DFT results

hybrid DFT (HSE06) run on Sr2CePtO6 in C2/m finished: calculated band gap = 3.2 eV
r²SCAN+rVV10 run on C2H4N5NaO6 in C2/c finished: electron mass (at 5° from the normal to the bc plane) = 3.4 m_e, electron mass (at 5° from c) = 22 m_e, electron mass (along b) = 42 m_e
DFT (r2SCAN) run on Be2SeS in I-42d finished: largest shear thickness coupling k2 = 1.3 %, largest clamped film e31f = 0.25 C/m², largest harvesting figure = 1.0 GPa
DFT (r2SCAN) run on Ba2Ga2Ge in C2/m finished: shear modulus = 21.3 GPa, Young's modulus = 52.9 GPa, Poisson ratio = 0.24, density = 5.22 g/cm³, hydrostatic bulk modulus = 33.2 GPa, universal anisotropy index = 1.6